| Crystal | Symmetry | Method | Result |
|---|---|---|---|
| Ag2Be2F7 | C2/m | HSE06 | calculated band gap 0.73 eV |
| Bi$_2$ZnZrO$_6$ | #146 | r2SCAN | field gradient Vzz (Zn) 4.43 ×10²¹ V/m²; field gradient's asymmetry (Zn) 0.00; quadrupole coupling size (Zn) 13.1 MHz; highest NQR line (Zn) 3.92 MHz; field gradient Vzz (Zr) 6.98 ×10²¹ V/m²; field gradient's asymmetry (Zr) 0.00 |
| Y$_2$Pt$_4$In$_3$Si | #115 | r2SCAN | mean Bader basin volume (Y) 16.6 Å³; mean Bader basin volume (Pt) 25.2 Å³; mean Bader basin volume (In) 18.4 Å³; mean Bader basin volume (Si) 16.0 Å³ |
| K$_3$CdNp$_2$O$_9$ | #156 | r²SCAN+U | net magnetic moment 0.00 μB/atom |